DFT results

r2SCAN + SOC gives p-type carriers in rhombohedral ZrSnO3 (No. 148) a Seebeck coefficient α for a doping density of 1e+18/cm³ at 300 K of 427 μV K⁻¹, a Seebeck coefficient α for a doping density of 1e+19/cm³ at 300 K of 235 μV K⁻¹, a Seebeck coefficient α for a doping density of 1e+20/cm³ at 300 K of 82 μV K⁻¹ and a Seebeck coefficient α for a doping density of 1e+21/cm³ at 300 K of 19 μV K⁻¹.
HSE06 + SOC gives n-type conduction in monoclinic Ag2GeF6 (silver hexafluorogermanate) (No. 14) a Seebeck coefficient α for a doping density of 1e+18/cm³ at 300 K of -404 μV K⁻¹, a Seebeck coefficient α for a doping density of 1e+19/cm³ at 300 K of -213 μV K⁻¹ and a Seebeck coefficient α for a doping density of 1e+20/cm³ at 300 K of -68 μV K⁻¹.
r2SCAN + SOC predicts that p-type carriers in monoclinic Cu2MgSiSeS3 (No. 8) has a Seebeck coefficient α for a doping density of 1e+18/cm³ at 300 K of 603 μV K⁻¹, a Seebeck coefficient α for a doping density of 1e+19/cm³ at 300 K of 406 μV K⁻¹, a Seebeck coefficient α for a doping density of 1e+20/cm³ at 300 K of 225 μV K⁻¹ and a Seebeck coefficient α for a doping density of 1e+21/cm³ at 300 K of 112 μV K⁻¹.
HSE06 + SOC gives holes in Mg5Se4S (Immm) a Seebeck coefficient α for a doping density of 1e+18/cm³ at 300 K of 515 μV K⁻¹, a Seebeck coefficient α for a doping density of 1e+19/cm³ at 300 K of 318 μV K⁻¹, a Seebeck coefficient α for a doping density of 1e+20/cm³ at 300 K of 132 μV K⁻¹ and a Seebeck coefficient α for a doping density of 1e+21/cm³ at 300 K of 51 μV K⁻¹.
HSE06 + SOC predicts that holes in LiAl(PO4)(OH) (P-1) has a Seebeck coefficient α for a doping density of 1e+18/cm³ at 300 K of 735 μV K⁻¹, a Seebeck coefficient α for a doping density of 1e+19/cm³ at 300 K of 537 μV K⁻¹, a Seebeck coefficient α for a doping density of 1e+20/cm³ at 300 K of 339 μV K⁻¹ and a Seebeck coefficient α for a doping density of 1e+21/cm³ at 300 K of 146 μV K⁻¹.
r2SCAN + SOC predicts that p-type carriers in rhombohedral TlBS2 (No. 166) has a Seebeck coefficient α for a doping density of 1e+18/cm³ at 300 K of 713 μV K⁻¹, a Seebeck coefficient α for a doping density of 1e+19/cm³ at 300 K of 514 μV K⁻¹, a Seebeck coefficient α for a doping density of 1e+20/cm³ at 300 K of 317 μV K⁻¹ and a Seebeck coefficient α for a doping density of 1e+21/cm³ at 300 K of 124 μV K⁻¹.
r2SCAN + SOC predicts that p-type carriers in monoclinic CsAuCl4 (cesium tetrachloroaurate) (No. 15) has a Seebeck coefficient α for a doping density of 1e+18/cm³ at 300 K of 714 μV K⁻¹, a Seebeck coefficient α for a doping density of 1e+19/cm³ at 300 K of 516 μV K⁻¹, a Seebeck coefficient α for a doping density of 1e+20/cm³ at 300 K of 319 μV K⁻¹ and a Seebeck coefficient α for a doping density of 1e+21/cm³ at 300 K of 132 μV K⁻¹.
r2SCAN + SOC gives p-type carriers in trigonal ScInSnF6 (No. 156) (remark: The holes are so heavy that they may hop rather than move in bands, which the calculation assumes) a Seebeck coefficient α for a doping density of 1e+18/cm³ at 300 K of 742 μV K⁻¹, a Seebeck coefficient α for a doping density of 1e+19/cm³ at 300 K of 543 μV K⁻¹, a Seebeck coefficient α for a doping density of 1e+20/cm³ at 300 K of 346 μV K⁻¹ and a Seebeck coefficient α for a doping density of 1e+21/cm³ at 300 K of 154 μV K⁻¹.
HSE06 + SOC gives p-type carriers in monoclinic CaInNbO5 (No. 15) a Seebeck coefficient α for a doping density of 1e+18/cm³ at 300 K of 734 μV K⁻¹, a Seebeck coefficient α for a doping density of 1e+19/cm³ at 300 K of 535 μV K⁻¹, a Seebeck coefficient α for a doping density of 1e+20/cm³ at 300 K of 337 μV K⁻¹ and a Seebeck coefficient α for a doping density of 1e+21/cm³ at 300 K of 140 μV K⁻¹.
r2SCAN + SOC predicts that p-type carriers in tetragonal Ta2Rh2GaSb (No. 122) (remark: The undoped crystal's own electrons and holes change the coefficient by 10 μV/K or more up to 10¹⁹ per cm³ at 900 K, and the second set's often at heavier doping and lower temperature too. Those values, of which some even have their sign reversed, hang on the gap, and on giving electrons and holes the same relaxation time. HSE06 gives these bands a gap of 1.27 eV) has a Seebeck coefficient α for a doping density of 1e+18/cm³ at 300 K of 505 μV K⁻¹, a Seebeck coefficient α for a doping density of 1e+19/cm³ at 300 K of 311 μV K⁻¹, a Seebeck coefficient α for a doping density of 1e+20/cm³ at 300 K of 147 μV K⁻¹ and a Seebeck coefficient α for a doping density of 1e+21/cm³ at 300 K of 90 μV K⁻¹.
HSE06 + SOC gives p-type carriers in orthorhombic Cs2S2 (dicesium disulfide) (No. 71) a Seebeck coefficient α for a doping density of 1e+18/cm³ at 300 K of 549 μV K⁻¹, a Seebeck coefficient α for a doping density of 1e+19/cm³ at 300 K of 352 μV K⁻¹, a Seebeck coefficient α for a doping density of 1e+20/cm³ at 300 K of 169 μV K⁻¹ and a Seebeck coefficient α for a doping density of 1e+21/cm³ at 300 K of 54 μV K⁻¹.
r2SCAN + SOC gives n-type conduction in tetragonal cesium lead bromide a Seebeck coefficient α for a doping density of 1e+18/cm³ at 300 K of -294 μV K⁻¹, a Seebeck coefficient α for a doping density of 1e+19/cm³ at 300 K of -124 μV K⁻¹ and a Seebeck coefficient α for a doping density of 1e+20/cm³ at 300 K of -38 μV K⁻¹.
r2SCAN + SOC predicts that p-type carriers in orthorhombic LuBiO3 (No. 62) has a Seebeck coefficient α for a doping density of 1e+18/cm³ at 300 K of 566 μV K⁻¹, a Seebeck coefficient α for a doping density of 1e+19/cm³ at 300 K of 369 μV K⁻¹, a Seebeck coefficient α for a doping density of 1e+20/cm³ at 300 K of 186 μV K⁻¹ and a Seebeck coefficient α for a doping density of 1e+21/cm³ at 300 K of 74 μV K⁻¹.
r2SCAN + SOC gives n-type conduction in monoclinic NbAs2 (niobium diarsenide) (No. 12) (remark: The undoped crystal's own electrons and holes change the coefficient by 10 μV/K or more up to 10²⁰ per cm³ at 300 K, up to 10²⁰ at 600 K and up to 10²⁰ at 900 K, and the second set's often at heavier doping and lower temperature too. Those values, of which some even have their sign reversed, hang on the overlap, and on giving electrons and holes the same relaxation time. r2SCAN can close a real gap. HSE06 gives these bands no gap) a Seebeck coefficient α for a doping density of 1e+18/cm³ at 300 K of 2 μV K⁻¹, a Seebeck coefficient α for a doping density of 1e+19/cm³ at 300 K of 0 μV K⁻¹, a Seebeck coefficient α for a doping density of 1e+20/cm³ at 300 K of -20 μV K⁻¹ and a Seebeck coefficient α for a doping density of 1e+21/cm³ at 300 K of -28 μV K⁻¹.
r2SCAN + SOC gives n-type conduction in monoclinic Ba2CaIn2As4 (No. 12) (remark: The undoped crystal's own electrons and holes change the coefficient by 10 μV/K or more up to 10¹⁸ per cm³ at 600 K and up to 10¹⁹ at 900 K, and the second set's often at heavier doping and lower temperature too. Those values hang on the gap, and on giving electrons and holes the same relaxation time. r2SCAN usually makes a gap too narrow. HSE06 gives these bands a gap of 0.76 eV) a Seebeck coefficient α for a doping density of 1e+18/cm³ at 300 K of -374 μV K⁻¹, a Seebeck coefficient α for a doping density of 1e+19/cm³ at 300 K of -189 μV K⁻¹, a Seebeck coefficient α for a doping density of 1e+20/cm³ at 300 K of -84 μV K⁻¹ and a Seebeck coefficient α for a doping density of 1e+21/cm³ at 300 K of -14 μV K⁻¹.
r2SCAN + SOC gives p-type carriers in rhombohedral Bi2GeTe4 (No. 166) (remark: The undoped crystal's own electrons and holes change the coefficient by 10 μV/K or more up to 10¹⁹ per cm³ at 300 K, up to 10²⁰ at 600 K and up to 10²⁰ at 900 K, and the second set's often at heavier doping and lower temperature too. Those values hang on the gap, and on giving electrons and holes the same relaxation time. r2SCAN usually makes a gap too narrow. HSE06 gives these bands a gap of 0.07 eV) a Seebeck coefficient α for a doping density of 1e+20/cm³ at 300 K of 129 μV K⁻¹ and a Seebeck coefficient α for a doping density of 1e+21/cm³ at 300 K of 42 μV K⁻¹.
HSE06 + SOC gives p-type carriers in trigonal SrZn2N2 (No. 164) a Seebeck coefficient α for a doping density of 1e+18/cm³ at 300 K of 543 μV K⁻¹, a Seebeck coefficient α for a doping density of 1e+19/cm³ at 300 K of 347 μV K⁻¹, a Seebeck coefficient α for a doping density of 1e+20/cm³ at 300 K of 167 μV K⁻¹ and a Seebeck coefficient α for a doping density of 1e+21/cm³ at 300 K of 62 μV K⁻¹.
HSE06 + SOC predicts that holes in Ba5Bi2O2 (P4/mmm) has a Seebeck coefficient α for a doping density of 1e+18/cm³ at 300 K of 250 μV K⁻¹, a Seebeck coefficient α for a doping density of 1e+19/cm³ at 300 K of 105 μV K⁻¹ and a Seebeck coefficient α for a doping density of 1e+20/cm³ at 300 K of 50 μV K⁻¹.
r2SCAN + SOC predicts that n-type conduction in monoclinic Zn(HSO4)2 (zinc hydrogen sulfate) (No. 14) has a Seebeck coefficient α for a doping density of 1e+18/cm³ at 300 K of -418 μV K⁻¹, a Seebeck coefficient α for a doping density of 1e+19/cm³ at 300 K of -226 μV K⁻¹ and a Seebeck coefficient α for a doping density of 1e+20/cm³ at 300 K of -75 μV K⁻¹.
HSE06 + SOC gives p-type carriers in monoclinic CaV2O2F8 (No. 12) a Seebeck coefficient α for a doping density of 1e+18/cm³ at 300 K of 749 μV K⁻¹, a Seebeck coefficient α for a doping density of 1e+19/cm³ at 300 K of 550 μV K⁻¹, a Seebeck coefficient α for a doping density of 1e+20/cm³ at 300 K of 352 μV K⁻¹ and a Seebeck coefficient α for a doping density of 1e+21/cm³ at 300 K of 159 μV K⁻¹.
r2SCAN + SOC gives p-type carriers in hexagonal Sr5P3F (No. 193) a Seebeck coefficient α for a doping density of 1e+18/cm³ at 300 K of 328 μV K⁻¹, a Seebeck coefficient α for a doping density of 1e+19/cm³ at 300 K of 149 μV K⁻¹ and a Seebeck coefficient α for a doping density of 1e+20/cm³ at 300 K of 44 μV K⁻¹.
HSE06 + SOC gives holes in Rb2Mg(H2P2O7)2·2H2O (P-1) (remark: The holes are so heavy that they may hop rather than move in bands, which the calculation assumes) a Seebeck coefficient α for a doping density of 1e+18/cm³ at 300 K of 784 μV K⁻¹, a Seebeck coefficient α for a doping density of 1e+19/cm³ at 300 K of 585 μV K⁻¹, a Seebeck coefficient α for a doping density of 1e+20/cm³ at 300 K of 387 μV K⁻¹ and a Seebeck coefficient α for a doping density of 1e+21/cm³ at 300 K of 186 μV K⁻¹.
r2SCAN + SOC predicts that n-type conduction in cubic Sr2AuSb (No. 225) (remark: The undoped crystal's own electrons and holes change the coefficient by 10 μV/K or more up to 10¹⁸ per cm³ at 600 K and up to 10¹⁹ at 900 K, and the second set's often at heavier doping and lower temperature too. Those values hang on the gap, and on giving electrons and holes the same relaxation time. r2SCAN usually makes a gap too narrow. HSE06 gives these bands a gap of 0.70 eV) has a Seebeck coefficient α for a doping density of 1e+18/cm³ at 300 K of -468 μV K⁻¹, a Seebeck coefficient α for a doping density of 1e+19/cm³ at 300 K of -283 μV K⁻¹, a Seebeck coefficient α for a doping density of 1e+20/cm³ at 300 K of -162 μV K⁻¹ and a Seebeck coefficient α for a doping density of 1e+21/cm³ at 300 K of -79 μV K⁻¹.
HSE06 + SOC gives p-type carriers in monoclinic Sr2IrNbO6 (No. 12) a Seebeck coefficient α for a doping density of 1e+18/cm³ at 300 K of 725 μV K⁻¹, a Seebeck coefficient α for a doping density of 1e+19/cm³ at 300 K of 527 μV K⁻¹, a Seebeck coefficient α for a doping density of 1e+20/cm³ at 300 K of 331 μV K⁻¹ and a Seebeck coefficient α for a doping density of 1e+21/cm³ at 300 K of 149 μV K⁻¹.